Task: estimate the HSE06 + spin-orbit coupling result for p-type carriers in NaTi2(PO4)3 (R-3c).
Answer: Seebeck coefficient (1e+18 cm⁻³ doping, 300 K) 592 μV/K, Seebeck coefficient (1e+19 cm⁻³ doping, 300 K) 394 μV/K, Seebeck coefficient (1e+20 cm⁻³ doping, 300 K) 204 μV/K and Seebeck coefficient (1e+21 cm⁻³ doping, 300 K) 56 μV/K

Q: What does r²SCAN give for ScGa6Al (P4/mmm)?
A: The interband contribution to ε2 at 3 eV is 14 and the interband contribution to ε2 at 5 eV is 4.4.

Q: What does r2SCAN+rVV10 give for ordered Rb0.5Li0.5LaSe2 (Cmcm) (at a temperature of 300 K)?
A: The lattice component of thermal conductivity (κl) is 1.8 W/(m·K), the lattice thermal conductivity κl in the absence of isotopic disorder is 1.8 W/(m·K), the κL at 100 nm grain size is 1.4 W/(m·K), the thermal diffusivity due to phonons is 1.4 mm²/s, the volumetric heat capacity at constant volume is 1.31 MJ/(m³ K) and the heat-capacity-weighted anharmonic linewidth (% of frequency) is 1.9.

Task: estimate the r2SCAN+U result for Rb6Ni5O9(O2) (P-1).
Answer: formation enthalpy -1.18 eV atom⁻¹

Q: What does r2SCAN+U give for SrMoO3 (P-1) (remark: without LO-TO splitting)?
A: The top zone-centre optical mode is 752 cm-1.

Q: What does r²SCAN give for Sr2IrPt3Sb4 (P-4m2)?
A: The unscreened plasma frequency is 4.04 eV, the r.m.s. Fermi speed is 5.16 ×10⁵ m/s, the ρλ is 16.9 ×10⁻¹⁶ Ω m², the plasma frequency along the direction where it is lowest is 2.49 eV, the ħω_p (max) is 4.62 eV and the resistivity scaling figure of merit ρλ for the best axis is 12.5 ×10⁻¹⁶ Ω m².

Q: What does r2SCAN+rVV10 shifted to the HSE06 gap give for Tl2Sc2TeS6 (C2/m)?
A: The theoretical E_onset − Eg is 0.36 eV, the energy at which direct absorption first reaches 10 per micrometre is 2.33 eV, the α at 589 nm (direct transitions only) is 0.00 per μm and the ideal solar conversion efficiency of a 0.5 micron thick PV cell without phonon-assisted absorption is 14.2 %.

Q: What does HSE06 + spin-orbit coupling give for AgBiP2S6 (P-1)?
A: The undoped thermopower at 900 K with ∇T along the direction of best electrical conduction is -288 μV/K, the intrinsic Seebeck coefficient along the second most conductive axis at 900 K is -730 μV/K and the thermopower S at 900 K (undoped, direction of third-highest electrical conductivity) is -226 μV/K.

Q: What does HSE06 + spin-orbit coupling give for electrons in Sr2B2O5 (P21/c)?
A: The highest power factor normalised by the relaxation time at 300 K is 3.0 ×10¹⁰ W/(m K² s), the highest power factor normalised by the relaxation time at 600 K is 8.3 ×10¹⁰ W/(m K² s) and the highest power factor normalised by the relaxation time at 900 K is 15 ×10¹⁰ W/(m K² s).

Q: What does r²SCAN give for Ba2NiPdIn4 (Amm2)?
A: The average volume per atom is 26.7 Å3/atom.

Q: What does r²SCAN give for Ni5Rh4Ir (C2/m) (remark: metallic, and in good metals electrons carry most of the heat)?
A: The bulk modulus divided by modulus of rigidity is 2.08, the longitudinal speed of sound is 5.72 km s⁻¹, the transverse sound velocity is 3.10 km s⁻¹, the vm is 3.46 km s⁻¹, the Debye characteristic temperature is 444 K and the minimum phonon thermal conductivity is 1.2 W/(m·K).

Task: estimate the r²SCAN result for Ti4NbNi5Sn5 (R3m).
Answer: density of states at the Fermi level with spin-orbit coupling 0.30 per eV per atom

Q: What does HSE06 + spin-orbit coupling give for n-type carriers in monoclinic GaAlO3?
A: The Seebeck coefficient (1e+18 cm⁻³ doping, 300 K) is -358 μV/K, the Seebeck coefficient (1e+19 cm⁻³ doping, 300 K) is -172 μV/K and the Seebeck coefficient (1e+20 cm⁻³ doping, 300 K) is -50 μV/K.

Task: estimate the r²SCAN result for BeZn5SSe5 (Pm).
Answer: shortest bond length from Be to its first coordination sphere 2.165 Å and maximum distance from Be to its first-shell neighbors 2.341 Å

Q: What does r²SCAN give for CuIrF6 (P-1)?
A: The stiffness coefficient c44 is 28.4 GPa, the stiffness coefficient c55 is 40.9 GPa, the stiffness coefficient c66 is 27.7 GPa, the stiffness coefficient c14 is 15.1 GPa, the stiffness coefficient c15 is -5.9 GPa and the stiffness coefficient c16 is -2.4 GPa.

Task: estimate the r2SCAN+rVV10 result for NaMgSbCl6 (P-31c).
Answer: in-plane (ab) hole effective mass 5.6 mₑ and hole effective mass along c 25 mₑ